DFT results

Calculations on rhombohedral AlGaP$_2$ [#160] with DFT-r2SCAN yield a cell volume per atom of 20.4 Å³ per atom.
With DFT-r2SCAN, we obtain for rhombohedral Al$_5$Ag$_{12}$Ba$_2$ [#166] a cell volume per atom of 19.9 Å³ per atom.
With DFT-r2SCAN, we obtain for hexagonal AlGaMg$_{14}$ [#187] a cell volume per atom of 21.5 Å³ per atom.
Calculations on rhombohedral Al$_2$Ga$_4$InN$_7$ [#160] with GFN1-xTB (tight binding) yield a cell volume per atom of 13.4 Å³ per atom.